Calculated properties

DFT (PBE) predicts that Pb2 S1 Se1 (R-3m) has a conventional cell volume (hexagonal axes) of 341.7 Å³, a number of formula units Z of 3 and a volume per atom of 28.47 Å³.
MACE-MPA-0 (machine-learned potential) gives F4 In1 Ru1 (P-43m) a unit cell volume (6 atoms) of 119.3 Å³.
rVV10 gives Na1 O4 V2 (C2/c) a cell volume V of 330.1 Å³ and a number of atoms in the cell of 28.
rVV10 gives Al1 B1 C1 Te1 (P3m1) a unit cell volume (4 atoms) of 63.29 Å³ and a volume per atom of 15.82 Å³.
DFT (r2SCAN) gives Au4 Cd4 In1 Sn3 (P-43m) a volume of the conventional unit cell (12 atoms) of 281.3 Å³ and a volume per atom of 23.45 Å³.
DFT (r2SCAN) predicts that Ge1 Se8 Si2 Sn1 (C2) has a volume of the conventional unit cell of 683.6 Å³ and a number of atoms in the cell of 24.
SevenNet-0 (machine-learned potential) predicts that Mo1 O6 W1 (P4mm) has a unit cell volume of 116.2 Å³ and a number of formula units Z of 1.
DFT (r2SCAN) predicts that Al1 Ba3 O7 P1 (P6_3mc) has a cell volume V (Z = 2) of 423.3 Å³.
DFT (PBE) gives Ga3AsSb2 (Imm2) a cell volume V (Z = 2) of 333.9 Å³.
SevenNet-l3i5 (machine-learned potential) gives Co2Pt3Cu (P4/mmm) a volume of the conventional unit cell of 81.41 Å³, a number of formula units Z of 1 and a volume per atom of 13.57 Å³.
DFT (PBE) predicts that NaMgH3 (Pnma) has a unit cell volume of 224.6 Å³, a number of atoms in the cell of 20 and a volume per atom of 11.23 Å³.
PET-OMat-S (machine-learned potential) gives rock-salt CsH (Fm-3m) a cell volume of 267.8 Å³ and a number of formula units Z of 4.
DFT (PBEsol) gives H1 Li1 Rh4 Y1 (F-43m) a volume of the unit cell (28 atoms) of 416.9 Å³.
AM05 predicts that Pt1 W2 (I4/mcm) has a unit-cell volume of 192.2 Å³, a number of atoms in the cell of 12 and a volume per atom of 16.02 Å³.
DFT (PBE) gives Cd4 Pt1 Rh1 (I4/mmm) a volume of the conventional unit cell (12 atoms) of 264.3 Å³.
DFT (r2SCAN) predicts that Al1 Li2 Mn2 Ni1 O8 (C2/m) has a unit cell volume of 261.8 Å³, a number of atoms in the cell of 28 and a volume per atom of 9.350 Å³.
HISS gives Au1 Cr1 Pd2 (P4/mmm) a unit-cell volume of 63.38 Å³ and a number of formula units Z of 1.
DFT (PBE) gives β-GaN a cell volume V (Z = 4) of 94.37 Å³.
DFT (r2SCAN) gives Ba1 Bi1 F1 Se2 (P4/nmm) a volume of the unit cell of 272.8 Å³ and a number of formula units Z of 2.
rVV10 gives Ne (Fm-3m) (remark: doubtful: two programs disagree under rVV10) a unit-cell volume of 66.25 Å³, a number of atoms in the cell of 4 and a volume per atom of 16.56 Å³.
MACE-MPA-0 (machine-learned potential) gives Ag3 Cl4 Li1 (C2/m) a cell volume of 338.3 Å³, a number of atoms in the cell of 16 and a volume per atom of 21.14 Å³.
r2SCAN+U predicts that Co1 F6 Mn2 (P-1) has a cell volume of 227.7 Å³ and a number of formula units Z of 2.
r2SCAN+rVV10 gives Br4 H2 Ra1 (Fdd2) a unit cell volume (Z = 8) of 1534 Å³ and a volume per atom of 27.40 Å³.
PET-OMAD-S (machine-learned potential) gives Li2 Sb1 Sc1 (P4/mmm) a cell volume V (4 atoms) of 78.30 Å³.
DFT (PBEsol) predicts that Al2 As5 Ga1 In2 (C2) has a unit cell volume of 496.0 Å³ and a number of formula units Z of 2.
r2SCAN+U gives Au1 K1 O1 (I4/mmm) a unit cell volume of 519.6 Å³ and a number of atoms in the cell of 24.
DFT (PBEsol) predicts that Hf2 Nb1 Si4 Ta1 (Pmmm) has a unit cell volume of 129.4 Å³ and a number of formula units Z of 1.
DFT (r2SCAN) predicts that C2 Pd3 (P31m) has a conventional cell volume of 265.8 Å³ and a number of atoms in the cell of 20.
DFT (r2SCAN) gives Hf4 Ni1 Pt3 (Pmm2) a unit-cell volume (8 atoms) of 144.6 Å³.
GFN1-xTB (tight binding) gives Mo1 Se6 W2 (P-6m2) (remark: doubtful: it relaxed to a cell whose proportions differ from the given one's by over 8%) a unit cell volume of 177.2 Å³ and a number of atoms in the cell of 9.
SG4 predicts that O6 Sc2 Sr3 (I4/mmm) has a volume of the unit cell of 327.0 Å³ and a number of atoms in the cell of 22.
r2SCAN+rVV10 predicts that Cu1 Na1 Sn1 Te2 (Pnma) has a volume of the unit cell (Z = 4) of 545.6 Å³ and a volume per atom of 27.28 Å³.